Sc3Ag8 in C2/m; DFT (r2SCAN); CIE L*: 77; colour parameter a*: 1; CIELAB b* (+ yellow, − blue): 6; CIELAB chroma C*: 7
C16H16N4O6S2 in #2; r2SCAN+rVV10; electron DOS effective mass: 6.5 mₑ; effective density of states at the conduction band edge at 300 K: 4.1e+20 cm⁻³; energy separation between the two lowest conduction bands: 0.99 eV; effective mass (holes): 2.8 mₑ; mdh*: 3.9 mₑ; effective density of states in the valence band at 300 K: 1.9e+20 cm⁻³
CaPb2O5 in #15; M06; computed lowest direct band-gap energy E_dir: 2.500 eV
Li4SrP2 in #166; DFT (r2SCAN) (remark: without LO-TO splitting); maximum zone-center phonon frequency (no LO-TO splitting): 453 cm⁻¹
Zn3Be12PtSe16 in #121, no spin; r2SCANh; computed bandgap energy: 0.96 eV
MnFe6Ga6 in #71; DFT (r2SCAN); elastic shear modulus: 69.4 GPa; Young's modulus E: 177 GPa; Poisson's ratio ν: 0.28; density: 7.53 g cm⁻³; inverse volume compressibility: 132 GPa; elastic anisotropy (universal index): 0.80
ordered GeSe0.25Te0.75 in #8; DFT (LDA) (remark: doubtful: the gap is so narrow that the bands may be inverted); hole conductivity effective mass (directional harmonic mean): 0.069 mₑ
Zn3As2O6 in #14; DFT (r2SCAN); convex hull distance ΔE_hull: 0.0 meV atom⁻¹; cohesive energy per atom: 3.99 eV/atom; density: 4.33 g cm⁻³; vs measured: Zn3As2O6 (reinerite, Pbam): density 4.27 g/cm³ (specific gravity)
o-MgB12C2, vacant carbon site, in the growth that favours it most; r2SCAN with HSE06 band edges (remark: further charges may be stable); formation energy with the Fermi level at midgap: 3.23 eV
δ-YH2 in #225; DFT (r2SCAN); interband contribution to ε2 at 0.5 eV: 0.00; interband contribution to ε2 at 0.75 eV: 0.00; interband contribution to ε2 at 1 eV: 0.00; interband contribution to ε2 at 1.25 eV: 0.00; interband contribution to ε2 at 1.5 eV: 0.00; interband contribution to ε2 at 2 eV: 0.68
TiRuGe in Ima2; DFT (r2SCAN); minimum ruthenium–germanium bond distance d_min: 2.44 Å; minimum titanium–germanium bond distance d_min: 2.63 Å
NaAg2OsBr8 in P2/m, 189Os Mössbauer spectrum; r2SCAN+rVV10; Os isomer shift relative to a ¹⁸⁹Ir source: 0.85 mm/s
RbAuC2 in #123; DFT (r2SCAN); in-plane (ab) hole effective mass: 3.8 mₑ; mh* (∥ c): 0.30 mₑ
HgTe in #154, -3.6% uniaxial strain along [0001]; HSE06+BSE; median of the energy distribution of optical transitions: 3.022 eV
KCu2NbS4 in Ama2; DFT (r2SCAN); single-crystal elastic constant C44: 6.0 GPa; single-crystal elastic constant C55: 8.2 GPa; single-crystal elastic constant C66: 7.4 GPa
LaAlF6 in #225; PET-MAD-S 1.6 (machine-learned potential); softest optical mode frequency at q = 0 (negative if unstable): -49.34 cm⁻¹
Ni3PtO2(BO3)2 in #12, at 600 K; r2SCAN+U; 50% thermal conductivity accumulation frequency: 82 cm⁻¹; 90% thermal conductivity accumulation frequency: 192 cm⁻¹
SnGeS2 in #26; hybrid DFT (HSE06); high-frequency relative permittivity: 11.4; optical refractive index: 3.37; birefringence magnitude: 0.203; sub-bandgap reflectance: 0.294; electronic dipole polarizability: 16.8 Å³ per formula unit
ScGa4AlP6 in #156; DFT (r2SCAN); cell length a: 3.890 Å; c-axis lattice parameter: 19.42 Å; density: 3.502 g cm⁻³; mean nearest-neighbor separation: 2.379 Å
Nd2AlO3N in I4mm; DFT (r2SCAN) (remark: signs depend on the cell's orientation); optical-phonon contribution to the Pockels tensor element r51: -3.17 pm/V; optical-phonon contribution to the Pockels tensor element r33: 2.35 pm/V; optical-phonon contribution to the Pockels tensor element r13: -0.20 pm/V
Co2GaGe in Fm-3m, neutral Ga vacancy, 32-atom cell; DFT (r2SCAN); mean radial displacement of the defect's first coordination shell (positive outward): 0.046 Å; maximum host-atom displacement: 0.094 Å
α-SrCN2, at 300 K; DFT (r2SCAN); 50% thermal conductivity accumulation frequency: 61 cm⁻¹; 90% thermal conductivity accumulation frequency: 141 cm⁻¹
La4SnBi2Te in #119; r2SCAN+rVV10; mean net atomic charge of La from Bader analysis: 1.53 e; mean net atomic charge of Sn from Bader analysis: -1.67 e; mean net atomic charge of Bi from Bader analysis: -1.55 e; mean net atomic charge of Te from Bader analysis: -1.35 e
RbPd2O3 in R-3m; r2SCAN shifted to the HSE06 gap; computed absorption onset energy minus bandgap: 0.28 eV; lowest photon energy with direct absorption coefficient α_dir ≥ 10 μm⁻¹: 2.76 eV; linear absorption coefficient (direct transitions, 589 nm): 0.00 per μm; ideal PCE at 0.5 μm absorber thickness (direct transitions only): 12.3 %